Calculated properties

crystal, case, functional, remark, ⟨σ∥⟩ (tension positive) [GPa]
η-trimanganese dinitride, "biaxial ε∥ = +1.5%, (001) plane", PBEsol, doubtful: two programs disagree under PBEsol, 6.255